crystal	space group	theory	remark	total spin moment [μB per formula unit]
LaCr4Al8	I4/mmm, tetragonal	r2SCAN	-	0.00
Rb4IrO4	I4/m, tetragonal	r2SCAN	not the ground state	3.00
Cd7Zn24GaPTe31	R3m	HSEsol	-	0.00
Ir2TaGa	P6_3/mmc, hexagonal	PBE	-	0.00
Mg2CoWO6	P2_1/c, monoclinic	r²SCAN+U	-	0.00
Fe3CoNi12	P4/mmm, tetragonal	optB88-vdW	another spin order may be lower	17.36
ZrMoP4	Cm	r2SCAN	-	0.00
CaBiO3	R3	r²SCANh	-	0.00
Co2Al2SnSi	Imma, orthorhombic	HSE06	another spin order may be lower	1.29
wurtzite InAs	P6_3mc, hexagonal	HSE06	-	0.00
Mg2PbXe	R-3m	r2SCAN	-	0.00
VRuRhZn	F-43m, cubic	r2SCAN	-	0.00
TlCuFe2Se2S2	Ccc2	r2SCAN	-	0.00
BiPt2Te3	P3m1, trigonal	r2SCAN	-	0.00
LaCo2Ga	R-3m, rhombohedral	TPSS	other calculations of this phase find no net moment	2.26
HfV2GeO8	P-4m2	PBEsol	another spin order may be lower	1.99